Simulation summary

We ran revPBE+D3(BJ) on zinc telluride (ZnTe) (biaxially strained by +2.4% in the (001) plane) and found that its wavenumber of the lowest-lying optical phonon at the Brillouin zone centre (negative if imaginary) is 182.8 cm⁻¹. When TlAgAsTe2 (space group P21/c) is calculated with r2SCAN+rVV10, the formation energy is -0.1 eV/atom. When zirconium monosilicide (ZrSi) (space group No. 225) is calculated with PBEsol, Reuss's bound at 300 K, the PBEsol-calculated K_Reuss at 300 K is 118 GPa. We ran DFT-LDA on rock salt barium telluride (space group No. 225) (uniaxial [110] strain of +1.5%) and found that its hole effective mass (harmonic mean over directions) is 0.335 m₀, its strain energy Es is 1.055 meV per atom and its uniaxial stress (tension positive) is 0.556 GPa. We ran r2SCAN+U fit to orders on cobalt(III) fluoride (CoF₃) (space group No. 15) (transition: Néel) and found that its mean-field Néel temperature T_N from energy mapping is 523 K, its Weiss constant from a fit to ordered spin states is -565 K, its magnon bandwidth from energy mapping is 69 meV and its magnon velocity from energy mapping is 22.7 km s⁻¹. When SO3 (α) is measured, the formation enthalpy is -454.5 kJ/mol (298 K). When sulphur trioxide (SO₃) (space group No. 40) is calculated with r2SCAN+rVV10, the formation energy is -1.1 eV/atom. When hexagonal close-packed yttrium is calculated with r²SCAN (remark: doubtful), the DOS within ~0.2 eV of EF is 1.863 states/eV per atom. When ZnMgCa (space group No. 62) (wavelength: 350, thickness: 10) is calculated with PBEsol, from the optical spectrum, the free-carrier plasma frequency ωp is 4.40 eV.